When Nb2FeC (P63/mmc) (double counting: fixed, bands: pbesol, kelvin: 600) is calculated with PBEsol+DMFT at 600 K with a fixed double counting, the share of the density of states projected onto magnetic ions at the poorer gap edge in dynamical mean-field theory (0 if there is no gap or a wide band sets it) is 0.00 %.
When dhcp Co (double counting: fixed, kelvin: 600) is calculated with r2SCAN+DMFT at 600 K with a fixed double counting, the share of the density of states projected onto magnetic ions at the poorer gap edge in dynamical mean-field theory (0 if there is no gap or a wide band sets it) is 0.00 %.
When Fe3CoNi4B4 (Aem2) (double counting: fixed, bands: r2scan, kelvin: 600) is calculated with r2SCAN+DMFT at 600 K with a fixed double counting, the share of the density of states projected onto magnetic ions at the poorer gap edge in dynamical mean-field theory (0 if there is no gap or a wide band sets it) is 0.00 %.
When ordered Zr₁.₅Ti₀.₅Cu (P4mm) is calculated with PBEsol+DMFT at 600 K with a fixed double counting, the share of the density of states projected onto magnetic ions at the poorer gap edge in dynamical mean-field theory (0 if there is no gap or a wide band sets it) is 0.00 %.